SbTbZr (I4/mmm) was studied in r2SCAN+rVV10, where its absorptive part of the interband relative permittivity at 3 eV equals 12 and its absorptive part of the interband relative permittivity at 5 eV equals 9.9.